Computed values

compound  symmetry  theory  result
Gd$_5$Lu$_3$O$_{12}$  I2$_1$2$_1$2$_1$, orthorhombic  DFT (r2SCAN)  cell volume V (80 atoms) 1203 Å³
GaPbRbSe$_3$  Cmcm, orthorhombic  r2SCAN+rVV10  cell volume V 738.5 Å³; number of formula units Z 4
Sc2CuAg  P4/mmm  MACE-MPA-0 (machine-learned potential)  cell volume V 75.42 Å³; number of formula units Z 1
F$_6$Hg$_2$Nb  P-31m, trigonal  SevenNet-0 (machine-learned potential)  cell volume V 166.6 Å³; number of formula units Z 1
CdPb$_3$S$_6$Sn$_2$  C2/m, monoclinic  hybrid DFT (HSE06)  cell volume V 601.1 Å³; number of atoms in the cell 24
fluorite-type CoSi2  Fm-3m  DFT (PBEsol)  cell volume V 149.8 Å³; number of formula units Z 4
B$_3$Ta$_4$  Cmcm, orthorhombic  DFT (r2SCAN)  cell volume V 347.5 Å³; number of atoms in the cell 28
NaSc3Ga4Hf2N10  P3m1  DFT (r2SCAN)  cell volume V (20 atoms) 235.4 Å³
Al$_3$Sc$_2$Si$_2$  C2/m, monoclinic  DFT (PBE)  cell volume V 239.7 Å³; number of formula units Z 2; volume per atom 17.12 Å³
Ir$_2$NbO$_8$Ru  Imm2, orthorhombic  MACE-MPA-0 (machine-learned potential)  cell volume V (24 atoms) 273.1 Å³; volume per atom 11.38 Å³
CdCu$_2$S$_3$SeSn  P1, triclinic  SevenNet-l3i5 (machine-learned potential)  cell volume V (Z = 1) 181.0 Å³
La5N4Sb  C2/m  PBE+D3  cell volume V (Z = 2) 447.0 Å³